{"formula": "Al4 Cu2 Ti3", "sg": "C2/m, #12", "case": "(010)-oriented surface, 6.4 Å slab", "xc": "r2SCAN", "mean density of states in a window of roughly ±0.2 eV centred on E_F [states/eV per atom]": 0.823}
{"formula": "Cu1 Ga1 Hg2 S1 Te3", "sg": "Cm, #8", "case": "+2.4% isotropic strain within the (001) plane", "xc": "r2SCAN", "V/N [Å³ per atom]": 29}
{"formula": "Cl4 Cs2 Pb1", "sg": "I4/mmm, #139", "xc": "HSE06", "calculated E_g [eV]": 3.3}
{"formula": "As2 Cu1 O8 Sr2", "sg": "C2/m, #12", "xc": "r2SCAN", "distance between the nearest arsenic and oxygen atoms [Å]": 1.66, "distance between the nearest copper and oxygen atoms [Å]": 1.94, "distance between the nearest strontium and oxygen atoms [Å]": 2.45}
{"formula": "Ac1 F8 Mn2 Na1", "sg": "I-4, #82", "xc": "r2SCAN+U", "electron occupation of the 2p subshell per fluorine atom": 5.6, "centroid of the occupied F 2p PDOS (E_VBM = 0) [eV]": -3.34}
{"formula": "Zr3S4Te2", "sg": "P-3m1", "case": "at 1.5 GPa", "xc": "r2SCAN+rVV10", "remark": "without LO-TO splitting", "highest-frequency Γ mode without LO–TO splitting [cm⁻¹]": 328}
{"formula": "Al3 Ga2 Mg3", "sg": "P63/mmc, #194", "xc": "r2SCAN", "crystallographic density D_x [g/cm³]": 3.16}
{"formula": "Ni1 Os1 Pt6", "sg": "P4/mmm, #123", "xc": "HSE06", "magnetic moment [μ_B/atom]": 0.4}
{"formula": "Ba2 Ca1 O6 U1", "sg": "P21/c, #14", "case": "conduction electrons", "xc": "HSE06+SOC", "remark": "The electrons are so heavy that they may hop rather than move in bands, which the calculation assumes", "thermopower at 900 K for a doping level of 1e+18 cm⁻³ [μV/K]": -815, "thermopower at 900 K for a doping level of 1e+19 cm⁻³ [μV/K]": -618, "thermopower at 900 K for a doping level of 1e+20 cm⁻³ [μV/K]": -420, "thermopower at 900 K for a doping level of 1e+21 cm⁻³ [μV/K]": -215}
{"formula": "Cs3 Rb3 Se5 Te1", "sg": "P31m, #157", "case": "superlattice with a 1 + 1 repeat", "xc": "PET-OMat-S+D3(BJ) (machine-learned potential)", "V/N [Å³ per atom]": 43}
{"formula": "Al5 Cu1 Ni2", "sg": "R3m, #160", "case": "(11-20)-oriented surface, 4.2 Å slab", "xc": "r2SCAN", "calculated E_g [eV]": 0.0}
{"formula": "B2 Mo2 V1", "sg": "Cmmm, #65", "xc": "r2SCAN", "principal component of the electric field gradient at the vanadium site [×10²¹ V/m²]": -0.71, "electric field gradient asymmetry η at the vanadium nucleus": 0.41, "magnitude of the V quadrupole coupling constant [MHz]": 0.888, "max. NQR freq. (V) [MHz]": 0.187, "principal component of the electric field gradient at the molybdenum site [×10²¹ V/m²]": 1.54, "electric field gradient asymmetry η at the molybdenum nucleus": 0.31}
{"formula": "lutetium digermanate", "sg": "C2/m, #12", "case": "conduction electrons", "xc": "HSE06+SOC", "thermopower at 300 K for a doping level of 1e+18 cm⁻³ [μV/K]": -378, "thermopower at 300 K for a doping level of 1e+19 cm⁻³ [μV/K]": -190, "thermopower at 300 K for a doping level of 1e+20 cm⁻³ [μV/K]": -57}
{"formula": "Ag1 As3 Rb2 Se6", "sg": "P21/c, #14", "case": "V_Rb, 4e site (0.08, 0.11, 0.23)", "xc": "r2SCAN+rVV10 with HSE06 band edges", "(0/1-) charge transition level above the VBM [eV]": 0.17, "(0/1-) charge transition level below the CBM [eV]": 1.97}
{"formula": "EuFe4P12", "sg": "Im-3", "case": "(110) surface, ending in 2 P over Fe2P2 and, on the other side, ending in P over 2 P", "xc": "r2SCAN", "average surface energy [J/m2]": 1.60, "average isotropic surface stress (positive = tensile) [N/m]": -0.3}
{"formula": "As2 Bi4 Se3", "sg": "P-3m1, #164", "xc": "r2SCAN+rVV10", "V/N [Å³ per atom]": 28}